First-principles data

crystal; space group; method; volume of the conventional unit cell (16 atoms) [Å³]
Zr2TiIn; No. 12; DFT (r2SCAN); 342.6